We ran r2SCAN on Y3Mg2Ir3Zn (Amm2) and found that its field gradient Vzz (Mg) is -0.86 ×10²¹ V/m², its field gradient's asymmetry (Mg) is 0.44, its quadrupole coupling size (Mg) is 4.14 MHz, its highest NQR line (Mg) is 1.20 MHz, its field gradient Vzz (Zn) is 2.44 ×10²¹ V/m² and its field gradient's asymmetry (Zn) is 0.67. When Ni2MnFe3(PO4)6 (R3) is calculated with r2SCAN+U, the field gradient Vzz (Mn) is 1.02 ×10²¹ V/m², the field gradient's asymmetry (Mn) is 0.00, the quadrupole coupling size (Mn) is 8.14 MHz and the highest NQR line (Mn) is 2.44 MHz. We ran r2SCAN on LiEu2Pd4Si3 (P-4m2) and found that its field gradient Vzz (Li) is 0.13 ×10²¹ V/m², its field gradient's asymmetry (Li) is 0.01, its quadrupole coupling size (Li) is 0.129 MHz, its highest NQR line (Li) is 0.065 MHz, its field gradient Vzz (Eu) is -4.79 ×10²¹ V/m² and its field gradient's asymmetry (Eu) is 0.01. When HoIrIn (#189) is calculated with r2SCAN, the field gradient Vzz (In) is -3.38 ×10²¹ V/m², the field gradient's asymmetry (In) is 0.82, the quadrupole coupling size (In) is 63.1 MHz and the highest NQR line (In) is 9.92 MHz.